Simulation summary

PBEsol+DMFT predicts that orthorhombic intermetallic GdRhGa (Cmcm, orthorhombic) has a linear specific heat coefficient γ of 5.184 mJ/(mol K²).
PBEsol+DMFT predicts that tetragonal zirconium niobium nitride (ZrNb3N4) (I4/mmm, tetragonal) has a linear specific heat coefficient γ of 10.184 mJ/(mol K²).
r2SCAN predicts that cubic Sc2O3 (Ia-3) has a S_vib(50 K) of 1.5 J/(mol K), a S_vib(100 K) of 11.0 J/(mol K), a S_vib(200 K) of 44.5 J/(mol K), a S_vib(298 K) of 77.5 J/(mol K), a S_vib(600 K) of 152.0 J/(mol K) and a S_vib(1000 K) of 213.0 J/(mol K). Experimentally, Sc2O3 (Ia-3) has a standard entropy of 77 J/(mol K) (298 K).
r2SCAN gives Hf2RuPdSb2 (I-42d) a S_vib(50 K) of 19.8 J/(mol K), a S_vib(100 K) of 71.4 J/(mol K), a S_vib(200 K) of 156.0 J/(mol K), a S_vib(298 K) of 211.2 J/(mol K), a S_vib(600 K) of 313.8 J/(mol K) and a S_vib(1000 K) of 389.4 J/(mol K).
PBEsol+DMFT gives orthorhombic CCr4Cu2N (Pmm2, orthorhombic) (+1.5% axial strain along [001] at fixed cross-section) (remark: doubtful: differences from other cells or methods may come from unequal k-meshes, smearings or other settings) a linear specific heat coefficient γ of 27.560 mJ/(mol K²).
r²SCAN+U predicts that rhombohedral nickel iron tantalum oxide (Ni2FeTaO6) (R3, rhombohedral) has a S_vib(50 K) of 8 J/(mol K), a S_vib(100 K) of 38 J/(mol K), a S_vib(200 K) of 115 J/(mol K), a S_vib(298 K) of 183 J/(mol K), a S_vib(600 K) of 334 J/(mol K) and a S_vib(1000 K) of 455 J/(mol K).
r²SCAN+rVV10 predicts that monoclinic cesium rubidium copper chloride (CsRb2Cu2Cl6) (C2/m, monoclinic) has a ΔE_hull of 59 meV/atom, a crystal binding energy relative to isolated atoms of 3.26 eV/atom, a Fermi-level density of states of 0.57 per eV per atom, a bare linear specific-heat coefficient γb of 14.7 mJ/(mol K²) and a calculated density of 3.05 g/cm^3.
PBEsol+DMFT predicts that monoclinic vanadium boride (VB3) (C2/m, monoclinic) has a linear specific heat coefficient γ of 2.212 mJ/(mol K²).